When K2MoCl4Br2 in I4/mmm is calculated with PET-OMat-S (machine-learned potential), the V/N is 30 Å³ per atom.
When CsInScTe3 in P2_1/m is calculated with r2SCAN+rVV10, the principal component of the electric field gradient at the cesium site is 5.77 ×10²¹ V/m², the ηQ(Cs) is 0.76, the magnitude of the Cs quadrupole coupling constant is 0.478 MHz, the Cs NQR frequency ν_NQR (highest line) is 0.096 MHz, the principal component of the electric field gradient at the scandium site is -1.11 ×10²¹ V/m² and the ηQ(Sc) is 0.32.
When LiZnPS4 in I-4 is calculated with r2SCAN, the magnitude of the S quadrupole coupling constant is 31.4 MHz and the S NQR frequency ν_NQR (highest line) is 16.1 MHz.
We ran r2SCAN on As4Fe3Mn in Pm and found that its mean Bader basin volume V_Bader of Mn is 10.7 Å3, its mean Bader basin volume V_Bader of Fe is 11.0 Å3 and its mean Bader basin volume V_Bader of As is 18.5 Å3.
We ran r2SCAN on Rh4W in I4/m and found that its E_f is -0.1 eV per atom.
When Cr2FeLi3O6 in C2/m is calculated with HSE06, the computed Eg is 2.7 eV.
We ran r2SCAN on P4Rh4Sc3 in Immm and found that its principal component of the electric field gradient at the rhodium site is 3.53 ×10²¹ V/m² and its ηQ(Rh) is 0.77.
When rhombohedral Ga2O3 (0001) deposited on rhombohedral CaCO3 (0001) is calculated with r2SCAN+rVV10 with HSE06 band edges, the VBO (Ga2O3 − CaCO3) is -0.14 eV and the CBO (Ga2O3 − CaCO3) is -2.63 eV.
When IrMgPtSc in F-43m is calculated with HSE12s (remark: doubtful), the near-Fermi-level density of states (DOS, window half-width ≈ 0.2 eV) is 0.239 states/eV per atom.
We ran r2SCAN on YPd2Al3 in P6/mmm and found that its E_f is -0.9 eV per atom.
We ran r2SCAN on AlLa2Zn in P4/mmm and found that its unscreened intraband plasma energy is 3.59 eV, its smallest principal Drude plasma energy ħω_p is 3.45 eV, its lowest plasmon energy is 11.97 eV, its quasi-static Q_LSPR (−ε1/ε2) at 633 nm is 0.11, its solar absorptance αs (opaque) is 39 % and its visible transmittance T_vis at a film thickness of 10 nm is 18 %.
We ran PBEsol on the (110) NbRu2Ti surface in P4/mmm (8.6 Å film) (remark: doubtful) and found that its near-Fermi-level density of states (DOS, window half-width ≈ 0.2 eV) is 0.782 states/eV per atom.
When a substitutional Mg impurity at the Al site in C3A in I4/mmm is calculated with r2SCAN with HSE06 band edges (remark: further charges may be stable), the (0/1−) defect level above the top of the valence band is 0.60 eV and the (0/1−) defect level below the bottom of the conduction band is 3.61 eV.
When moganite (silicon dioxide) (+3% shear strain between [010] and [001]) is calculated with PBEsol, the energy difference ΔE with respect to the unstrained lattice is 0.394 meV per atom and the σ_shear is 0.337 GPa.
We ran MACE-MPA-0 (machine-learned potential) on HgPtF6 in R-3 and found that its V/N is 15 Å³ per atom.
When a neutral O vacancy defect in pyrochlore Lu2O7V2 in Fd-3m (site 48f at 0.42 0.12 0.12, O-rich) is calculated with r2SCAN+U, the formation enthalpy is 2.6 eV.
When NbS4Se2W2 in R3m is calculated with r2SCAN+rVV10, the Bader partial charge averaged over Nb sites is 1.43 e, the Bader partial charge averaged over W sites is 1.49 e, the Bader partial charge averaged over Se sites is -0.72 e and the Bader partial charge averaged over S sites is -0.74 e.
We ran r2SCAN+U shifted to the HSE06 gap on Cs2KO7U2 in Cmcm and found that its static index of refraction (electronic only) is 1.95, its high-frequency relative permittivity is 3.82, its index of refraction n for 589 nm light is 2.00, its Δn (long-wavelength limit) is 0.029, its birefringence Δn at 589 nm is 0.023 and its reciprocal dispersive power is 26.
We ran r2SCAN on Al2Ni9Sc in P4/mmm and found that its reflectance at 450 nm is 56 %, its reflectance at 550 nm is 66 %, its reflectance at 633 nm is 66 % and its reflectance at 650 nm is 66 %.
When FeScO3 in P63cm is calculated with r2SCAN+U, the principal component of the electric field gradient at the iron site is -7.12 ×10²¹ V/m² and the ηQ(Fe) is 0.24.
When MgAl2GeO6 in R-3 is calculated with r2SCAN, the computed Eg is 4.8 eV.
We ran HSE06 on ordered In0.3Ga0.1Al0.6As0.6Sb0.4 in C2 and found that its computed Eg is 1.4 eV.
When face-centered cubic platinum is calculated with r2SCAN, the E_f is 0.0 eV per atom.
We ran r2SCAN+rVV10 on BiS3Sc in P2_1/m (at 600 K) and found that its median free path of the heat carriers is 12 nm, its median group velocity vg of the heat carriers is 2.1 km s⁻¹ and its median phonon scattering time for heat-carrying modes is 6.9 ps.